{"compound": "CrSbS4", "space_group": "C2/m", "method": "r²SCAN+rVV10 shifted to the HSE06 gap", "theoretical onset above band gap [eV]": 0.78, "onset of direct absorption at 10 per μm [eV]": 2.05, "direct absorption at 589 nm [per μm]": 13, "efficiency of an ideal solar cell 0.5 μm thick by direct absorption [%]": 15.3}
{"compound": "Ca2Mg3Pd2", "space_group": "C2/m", "system": "+1% biaxial strain in the (001) plane", "method": "DFT-HSE06", "density of states within about 0.2 eV of the Fermi level [states/eV per atom]": 0.408, "energy relative to the unstrained cell [meV/atom]": 0.866, "mean in-plane stress, positive in tension [GPa]": 0.657}